DFT results

Within rev-vdW-DF2, GeSc2Te4 (space group I-4m2) is found to have a volume of the conventional unit cell of 409.5 Å³ and a number of formula units Z of 2.
Within DFT (r2SCAN), cubic Al2Si2O7 (space group Fd-3m) is found to have a cell volume V (88 atoms) of 726.4 Å³.
tetragonal Ta2Si3C4Ge (space group I-4m2) was studied in MACE-MPA-0 (machine-learned potential), where its cell volume equals 268.7 Å³ and its number of formula units Z equals 2.
chalcopyrite ZnSiAs2 (space group I-42d) was studied in hybrid DFT (HSE06), where its unit cell volume equals 346.6 Å³, its number of formula units Z equals 4 and its volume per atom equals 21.66 Å³.
Within DFT (r2SCAN), Gd6IrAg2 (space group P-62m) is found to have a unit cell volume of 243.6 Å³ and a number of atoms in the cell of 9.
Within r2SCAN+D4, monoclinic cesium lanthanum bismuth telluride (Cs2LaBiTe4) (space group P2/m) is found to have a unit cell volume (8 atoms) of 338.1 Å³.
Within DFT (r2SCAN), BaCaMgTeO6 (space group F-43m) is found to have a unit cell volume (Z = 4) of 506.7 Å³ and a volume per atom of 12.67 Å³.
Within HSE06+D3, Zn2SeBr2 (space group P-4m2) is found to have a cell volume V of 256.7 Å³ and a number of atoms in the cell of 10.
trigonal intermetallic PtNi2 (space group P-3m1) was studied in DFT (PBEsol), where its unit-cell volume equals 36.83 Å³ and its number of formula units Z equals 1.
orthorhombic titanium molybdenum aluminum silicide (TiMoAl2Si2) (space group Pmma) was studied in DFT (r2SCAN), where its unit cell volume equals 175.2 Å³ and its number of formula units Z equals 2.
Within r2SCAN+rVV10, monoclinic SnC2O4 (space group C2/c) is found to have a volume of the conventional unit cell (Z = 4) of 373.2 Å³.
rhombohedral Ag2SiTeO6 (space group R3) was studied in vdW-DF3-opt1, where its volume of the unit cell (hexagonal axes, Z = 3) equals 369.7 Å³ and its volume per atom equals 12.32 Å³.
orthorhombic palladium telluride (PdTe) (space group Cmcm) was studied in PET-OMAD-S (machine-learned potential), where its unit cell volume (Z = 4) equals 176.8 Å³.
hexagonal tungsten rhenium selenide (WReSe4) (space group P-6m2) was studied in PBE+D3(BJ), where its unit-cell volume (Z = 1) equals 117.9 Å³ and its volume per atom equals 19.65 Å³.
tetragonal intermetallic Ni2VAl (space group P4/mmm) was studied in DFT (r2SCAN), where its cell volume V (Z = 1) equals 47.84 Å³.
Within HSEsol, cubic NaClO3 (space group P213) is found to have a unit cell volume of 277.2 Å³ and a number of atoms in the cell of 20.